Computed values

With r²SCAN, we obtain for Zr(O2)(SO4) (Pnma) (remark: has imaginary modes; without LO-TO splitting) a highest zone-center phonon frequency of 1279 cm-1. With r2SCAN+rVV10 shifted to the HSE06 gap, we obtain for In8Te12S3 (C2/c) a calculated onset above band gap of 0.01 eV, an onset of direct absorption at 10 per μm of 1.76 eV, a direct absorption at 589 nm of 41 per μm and an efficiency of an ideal solar cell 0.5 μm thick by direct absorption of 29.7 %. Calculations on CeHICl (P6_3mc) with r2SCAN+rVV10 yield a mean electron effective mass of 49.00 m_e. Calculations on ZrNbMo14 (Cmmm) with r²SCAN yield a colour CIELAB (L*) of 82, a colour CIELAB (a*) of 0.00, a colour CIELAB (b*) of 1 and a colour CIELAB (C*) of 1.